orthorhombic Mo5V6Sb (space group Immm) by r²SCAN → ħω_p (intraband, unscreened) 3.21 eV, lowest unscreened intraband plasma energy over electric-field directions 2.97 eV, lowest plasmon frequency 22.50 eV, solar-weighted absorptance of an optically thick sample 37 %, daylight transmission at 10 nm thickness 15 %, hyperbolic window width 0.00 eV
orthorhombic BiAu2Pd3 (space group Cmmm) by r²SCAN → ħω_p (intraband, unscreened) 4.49 eV, lowest unscreened intraband plasma energy over electric-field directions 3.72 eV, −ε′/ε″ (633 nm) 0.05, solar-weighted absorptance of an optically thick sample 37 %, daylight transmission at 10 nm thickness 17 %, hyperbolic window width 0.00 eV
tetragonal Sn2PdBaSi (space group I4mm) by r²SCAN → ħω_p (intraband, unscreened) 4.44 eV, lowest unscreened intraband plasma energy over electric-field directions 3.89 eV, lowest plasmon frequency 12.21 eV, solar-weighted absorptance of an optically thick sample 42 %, daylight transmission at 10 nm thickness 20 %, hyperbolic window width 0.00 eV
orthorhombic RhNiFeTa (space group Pmmm) by r²SCAN → ħω_p (intraband, unscreened) 3.88 eV, lowest plasmon frequency 15.89 eV, solar-weighted absorptance of an optically thick sample 41 %, daylight transmission at 10 nm thickness 10 %, hyperbolic window width 0.00 eV, mean imaginary part of the interband dielectric function from 800 to 2500 nm 28
tetragonal PdNi2Mn (space group P4/mmm) by r²SCAN → ħω_p (intraband, unscreened) 5.90 eV, lowest unscreened intraband plasma energy over electric-field directions 5.82 eV, lowest plasmon frequency 10.12 eV, solar-weighted absorptance of an optically thick sample 38 %, daylight transmission at 10 nm thickness 16 %, hyperbolic window width 0.00 eV
tetragonal Co2VMg (space group P4/mmm) by r²SCAN → ħω_p (intraband, unscreened) 3.20 eV, lowest unscreened intraband plasma energy over electric-field directions 1.53 eV, lowest plasmon frequency 14.96 eV, solar-weighted absorptance of an optically thick sample 43 %, daylight transmission at 10 nm thickness 15 %, hyperbolic window width 0.00 eV
hexagonal InIrHo (space group P-62m) by r²SCAN → ħω_p (intraband, unscreened) 3.29 eV, lowest unscreened intraband plasma energy over electric-field directions 2.68 eV, lowest plasmon frequency 13.99 eV, −ε′/ε″ (633 nm) 0.16, solar-weighted absorptance of an optically thick sample 42 %, daylight transmission at 10 nm thickness 31 %
Pd5Au2Zn2 (space group C2/m) by r²SCAN → ħω_p (intraband, unscreened) 5.16 eV, lowest unscreened intraband plasma energy over electric-field directions 4.64 eV, −ε′/ε″ (633 nm) 0.43, solar-weighted absorptance of an optically thick sample 35 %, daylight transmission at 10 nm thickness 26 %, hyperbolic window width 0.00 eV
BaGa3Sn (space group I4mm) by r²SCAN → ħω_p (intraband, unscreened) 4.80 eV, lowest unscreened intraband plasma energy over electric-field directions 1.98 eV, lowest plasmon frequency 11.86 eV, solar-weighted absorptance of an optically thick sample 38 %, daylight transmission at 10 nm thickness 16 %, hyperbolic window width 0.00 eV
orthorhombic Ta2ZrB4 (space group Immm) by r²SCAN → ħω_p (intraband, unscreened) 4.14 eV, lowest unscreened intraband plasma energy over electric-field directions 3.93 eV, lowest plasmon frequency 22.70 eV, solar-weighted absorptance of an optically thick sample 43 %, daylight transmission at 10 nm thickness 23 %, hyperbolic window width 0.00 eV
monoclinic Al2Zn4Ag3 (space group C2/m) by r²SCAN → ħω_p (intraband, unscreened) 7.97 eV, lowest unscreened intraband plasma energy over electric-field directions 6.52 eV, lowest plasmon frequency 11.62 eV, −ε′/ε″ (633 nm) 1.2, solar-weighted absorptance of an optically thick sample 19 %, daylight transmission at 10 nm thickness 21 %
tetragonal Rh3Mg (space group I4/mmm) by r²SCAN → ħω_p (intraband, unscreened) 4.63 eV, lowest unscreened intraband plasma energy over electric-field directions 3.80 eV, lowest plasmon frequency 8.34 eV, −ε′/ε″ (633 nm) 0.42, solar-weighted absorptance of an optically thick sample 30 %, daylight transmission at 10 nm thickness 14 %
tetragonal Al4Cu2Ni (space group I4/mmm) by r²SCAN → ħω_p (intraband, unscreened) 6.59 eV, lowest unscreened intraband plasma energy over electric-field directions 6.51 eV, lowest plasmon frequency 16.49 eV, solar-weighted absorptance of an optically thick sample 36 %, daylight transmission at 10 nm thickness 14 %, hyperbolic window width 0.00 eV
orthorhombic Mo4W4V (space group Fmmm) by r²SCAN → ħω_p (intraband, unscreened) 7.13 eV, lowest unscreened intraband plasma energy over electric-field directions 6.88 eV, lowest plasmon frequency 10.91 eV, −ε′/ε″ (633 nm) 0.02, solar-weighted absorptance of an optically thick sample 36 %, daylight transmission at 10 nm thickness 17 %
Sr3LaZn4 (space group P4/mmm) by r²SCAN → ħω_p (intraband, unscreened) 3.79 eV, lowest unscreened intraband plasma energy over electric-field directions 2.63 eV, lowest plasmon frequency 9.74 eV, −ε′/ε″ (633 nm) 0.50, solar-weighted absorptance of an optically thick sample 34 %, daylight transmission at 10 nm thickness 34 %
hexagonal scandium monotelluride (space group P63/mmc) by r²SCAN → ħω_p (intraband, unscreened) 2.31 eV, lowest unscreened intraband plasma energy over electric-field directions 1.72 eV, lowest plasmon frequency 2.06 eV, extent of the optically clear region above the plasmon energy 0.00 eV, −ε′/ε″ (633 nm) 0.57, solar-weighted absorptance of an optically thick sample 50 %